First-principles data

orthorhombic Ba₆AuZn₅ (Cmmm, orthorhombic) by r2SCAN meta-GGA → mean Bader basin volume (Ba) 30.6 Å³, mean Bader basin volume (Au) 39.7 Å³, mean Bader basin volume (Zn) 35.7 Å³
Ta4WRh (P4/mmm) by r2SCAN meta-GGA → mean Bader charge (Ta) 0.50 e, mean Bader charge (W) -0.70 e, mean Bader charge (Rh) -1.32 e
monoclinic KYCuS₃ (P2₁/m, monoclinic) by r²SCAN+rVV10 → field gradient Vzz (K) -1.01 ×10²¹ V/m², field gradient's asymmetry (K) 0.50, quadrupole coupling size (K) 1.47 MHz, highest NQR line (K) 0.766 MHz, field gradient Vzz (Y) 3.97 ×10²¹ V/m², field gradient's asymmetry (Y) 0.25
tetragonal RaMgSi (P4/nmm, tetragonal) by r2SCAN meta-GGA → interband ε2 (0.5 eV) 6.0, interband ε2 (0.75 eV) 3.5, interband ε2 (1 eV) 3.4, interband ε2 (1.25 eV) 5.0, interband ε2 (1.5 eV) 8.7, interband ε2 (2 eV) 21